We ran HSE06 on Sn3Pb3C4Ge2 (Cm, no. 8) and found that its unit cell volume is 496.7 Å³, its number of formula units Z is 2 and its volume per atom is 20.70 Å³. We ran PBEsol on Ta4CN (P-3, no. 147) and found that its volume of the unit cell is 240.2 Å³ and its number of atoms in the cell is 18. When Mg3GeO (Pm-3m) is calculated with MACE-MPA-0 (machine-learned potential), the unit cell volume (5 atoms) is 77.83 Å³. When strontium copper indium nitride (Sr8Cu3In4N5) (Immm, no. 71) is calculated with r2SCAN, the volume of the unit cell is 896.8 Å³, the number of atoms in the cell is 40 and the volume per atom is 22.42 Å³. We ran r2SCAN on Y15TiGe16O56 (Cm, no. 8) and found that its conventional cell volume (Z = 2) is 1940 Å³ and its volume per atom is 11.02 Å³. We ran r2SCAN on TiMo3 intermetallic (R-3m, no. 166) and found that its cell volume (hexagonal axes, 12 atoms) is 188.0 Å³. When cobalt manganese boride (CoMn3B2) (Fmm2, no. 42) is calculated with MACE-MPA-0 (machine-learned potential), the cell volume is 207.5 Å³ and the number of formula units Z is 4. We ran r2SCAN on Ti2IrCu intermetallic (Fm-3m, no. 225) and found that its cell volume V is 233.6 Å³ and its number of atoms in the cell is 16. We ran PET-OMat-S (machine-learned potential) on Co5Cu3 intermetallic (R-3m, no. 166) and found that its unit-cell volume (hexagonal axes, Z = 3) is 268.8 Å³. When barium calcium magnesium germanide (Ba4CaMg3Ge4) (Pm, no. 6) is calculated with r2SCAN, the unit cell volume is 356.5 Å³, the number of atoms in the cell is 12 and the volume per atom is 29.70 Å³. We ran GFN1-xTB (tight binding) on cubic gallium(III) nitride and found that its volume of the conventional unit cell (Z = 4) is 103.3 Å³ and its volume per atom is 12.91 Å³. When Ti2N2O (Cmc2_1, no. 36) is calculated with PBEsol, the unit cell volume is 324.8 Å³ and the number of atoms in the cell is 20. When copper nickel fluoride (CuNi2F6) (C2/m, no. 12) is calculated with PBE, the volume of the conventional unit cell is 209.5 Å³, the number of formula units Z is 2 and the volume per atom is 11.64 Å³. We ran PBEsol on strontium magnesium oxide (SrMg3O4) (Cmmm, no. 65) and found that its unit cell volume (Z = 2) is 181.3 Å³. When ordered Ta0.25Nb0.75C (Imm2, no. 44) is calculated with r2SCAN, the cell volume (16 atoms) is 185.4 Å³. When Al4PN3 (Cm) is calculated with r2SCAN+D4, the volume of the conventional unit cell is 199.3 Å³ and the number of formula units Z is 2. We ran PET-OMat-S (machine-learned potential) on Zr3PdNiCuAl3 (P-6) and found that its cell volume V is 152.0 Å³, its number of formula units Z is 1 and its volume per atom is 16.89 Å³. We ran r2SCAN on As2Se5 (P-1) and found that its unit-cell volume (Z = 2) is 453.6 Å³ and its volume per atom is 32.40 Å³. We ran LAK on scandium titanium oxide (ScTiO) (P4/nmm, no. 129) and found that its cell volume V is 82.41 Å³, its number of atoms in the cell is 6 and its volume per atom is 13.74 Å³. When cadmium zinc oxide (CdZnO2) (P3m1, no. 156) is calculated with MACE-MPA-0 (machine-learned potential), the unit cell volume is 58.33 Å³ and the number of formula units Z is 1. When AlBN2 (Pmmn, no. 59) is calculated with rev-vdW-DF2, the cell volume V (Z = 2) is 75.88 Å³. When VO2F (vanadium dioxide fluoride) (P2/c, no. 13) is calculated with r2SCAN+rVV10, the volume of the unit cell is 472.3 Å³ and the number of atoms in the cell is 32. When PbFCl-type dysprosium oxide chloride is calculated with r2SCAN, the unit cell volume is 101.8 Å³ and the number of atoms in the cell is 6. When FeCoNi2 (Pmm2) is calculated with PBEsol, the cell volume V is 126.8 Å³ and the number of atoms in the cell is 12. We ran r2SCAN+rVV10 on copper mercury indium telluride (CuHgInTe3) (C222_1, no. 20) and found that its unit cell volume (Z = 4) is 752.6 Å³. When titanium tantalum silicide (TiTa2Si6) (C222, no. 21) is calculated with PET-MAD-S 1.6 (machine-learned potential), the unit cell volume (18 atoms) is 253.8 Å³. We ran PET-MAD-S 1.6 (machine-learned potential) on Si2GeC (P-4m2, no. 115) and found that its unit-cell volume is 59.82 Å³ and its number of formula units Z is 1. We ran HISS on Y3Ni2Au intermetallic (P4/mmm, no. 123) and found that its conventional cell volume (Z = 1) is 123.4 Å³ and its volume per atom is 20.57 Å³. We ran PBEsol on silver zinc indium selenide (AgZn2InSe4) (I-42m, no. 121) and found that its volume of the conventional unit cell (16 atoms) is 395.2 Å³. We ran AM05 on calcium iridium cadmium silicide (Ca2Ir4CdSi3) (P-4m2, no. 115) and found that its unit cell volume is 173.5 Å³, its number of formula units Z is 1 and its volume per atom is 17.35 Å³. When indium gallium aluminum antimonide (InGaAlSb3) (C222_1, no. 20) is calculated with r2SCAN, the unit cell volume is 744.4 Å³ and the number of formula units Z is 4. We ran r2SCAN on Tc6C2N (P-62m) and found that its cell volume V is 202.0 Å³ and its number of formula units Z is 2.